DFT results

Formula, Symmetry, System, Method, Average phonon linewidth-to-frequency ratio at 300 K from the Boltzmann transport equation with r2SCAN [%]
VCa5O6, No. 12, -, Boltzmann equation in r²SCAN, 1.26
Cs2TlGaTe4, C2/c, temperature: 300, Boltzmann equation in r²SCAN, 10.24